Calculated properties

- ZnAg$_2$SiS$_4$ (space group Pc): r2SCAN+rVV10 ρ$_{calc}$ 4.42 g/cc, ΔE vs. competing phases -12 meV/atom, E$_{coh}$ per atom 3.75 eV atom⁻¹ [experiment: density 4.366 g/cm³ (monoclinic, calculated from X-ray cell)]
- Ir$_3$Ni (space group P4/mmm): r2SCAN meta-GGA min. optical phonon freq. at Γ (imag. as negative) 106.0 cm^-1
- Os$_3$CoAs$_8$ (space group P2/m): r2SCAN meta-GGA volume per atom 16.6 Å3/atom
- CaMgTa2O6 (space group R3): r2SCAN meta-GGA volume per atom 11.8 Å3/atom
- HfSnO$_4$ (space group Cmmm): DFT (PBEsol) volume per atom 12.3 Å3/atom
- BaAg4Sn2Sb2 (space group I4/mmm): r2SCAN+rVV10 net magnetic moment μ 0.00 μB per atom
- NiCsO$_2$ (space group I$\bar{4}$2d): r2SCAN meta-GGA ρ$_{calc}$ 5.30 g/cc, ΔE vs. competing phases 94 meV/atom, E$_{coh}$ per atom 3.99 eV atom⁻¹
- diamond (carbon), under uniaxial strain of +1.6% in the [001] direction: DFT (PBE) min. optical phonon freq. at Γ (imag. as negative) 1276 cm^-1